DFT results

trigonal MgSn2Br6 in P-31m by DFT (LDA) -> volume of the unit cell 264.9 Å³, number of atoms in the cell 9
monoclinic Ba3PO2N2H in P2_1/c by DFT (r2SCAN) -> unit-cell volume 621.7 Å³, number of atoms in the cell 36